DFT results

Crystal; Space group; System; Method; Remark; Result
gamma-cobalt(II) metavanadate; -; temperature: 300; Boltzmann equation in PET-OMat, on a structure that the potential relaxed and DFT didn't; without scattering by spins; "Tr(κ_L)/3 at 300 K (BTE, ML interatomic potential) 3.30 W/(m·K); MLIP-BTE lattice thermal conductivity κ_L in the best-conducting direction at 300 K 3.95 W/(m·K); smallest principal value of the MLIP-based BTE lattice thermal conductivity tensor at 300 K 2.81 W/(m·K); lattice thermal conductivity anisotropy ratio κ_max/κ_min at 300 K (BTE, machine-learned potential) 1.40; MLIP-BTE average κ_lat at 300 K with no isotope scattering 3.31 W/(m·K); κ_lat (a axis, 300 K, MLIP-BTE) 3.59 W/(m·K)"
LiHfPt3AgBe12; P3m1; temperature: 300; Boltzmann equation in PET-MAD, on a structure that the potential relaxed and DFT didn't; -; "Tr(κ_L)/3 at 300 K (BTE, ML interatomic potential) 4.64 W/(m·K); MLIP-BTE lattice thermal conductivity κ_L in the best-conducting direction at 300 K 5.28 W/(m·K); smallest principal value of the MLIP-based BTE lattice thermal conductivity tensor at 300 K 3.36 W/(m·K); lattice thermal conductivity anisotropy ratio κ_max/κ_min at 300 K (BTE, machine-learned potential) 1.57; MLIP-BTE average κ_lat at 300 K with no isotope scattering 4.67 W/(m·K); average phonon broadening relative to mode frequency at 300 K from the BTE with a machine-learning force field 1.49 %"
garnet-type Li3Y3Te2O12; -; temperature: 300; Boltzmann equation in PET-MAD, on a structure that the potential relaxed and DFT didn't; -; "Tr(κ_L)/3 at 300 K (BTE, ML interatomic potential) 7.41 W/(m·K); MLIP-BTE lattice thermal conductivity κ_L in the best-conducting direction at 300 K 7.41 W/(m·K); smallest principal value of the MLIP-based BTE lattice thermal conductivity tensor at 300 K 7.41 W/(m·K); lattice thermal conductivity anisotropy ratio κ_max/κ_min at 300 K (BTE, machine-learned potential) 1.00; MLIP-BTE average κ_lat at 300 K with no isotope scattering 7.45 W/(m·K); average phonon broadening relative to mode frequency at 300 K from the BTE with a machine-learning force field 1.55 %"
Ho2TeSe2; Immm; temperature: 300; Boltzmann equation in PET-OMat, on a structure that the potential relaxed and DFT didn't; -; "Tr(κ_L)/3 at 300 K (BTE, ML interatomic potential) 2.78 W/(m·K); MLIP-BTE lattice thermal conductivity κ_L in the best-conducting direction at 300 K 3.42 W/(m·K); smallest principal value of the MLIP-based BTE lattice thermal conductivity tensor at 300 K 1.57 W/(m·K); lattice thermal conductivity anisotropy ratio κ_max/κ_min at 300 K (BTE, machine-learned potential) 2.18; MLIP-BTE average κ_lat at 300 K with no isotope scattering 2.81 W/(m·K); average phonon broadening relative to mode frequency at 300 K from the BTE with a machine-learning force field 3.52 %"
molybdenum(IV) fluoride; Fdd2; temperature: 300; Boltzmann equation in PET-OMat, on a structure that the potential relaxed and DFT didn't; -; "Tr(κ_L)/3 at 300 K (BTE, ML interatomic potential) 2.92 W/(m·K); MLIP-BTE lattice thermal conductivity κ_L in the best-conducting direction at 300 K 3.62 W/(m·K); smallest principal value of the MLIP-based BTE lattice thermal conductivity tensor at 300 K 1.55 W/(m·K); lattice thermal conductivity anisotropy ratio κ_max/κ_min at 300 K (BTE, machine-learned potential) 2.34; MLIP-BTE average κ_lat at 300 K with no isotope scattering 2.93 W/(m·K); average phonon broadening relative to mode frequency at 300 K from the BTE with a machine-learning force field 3.47 %"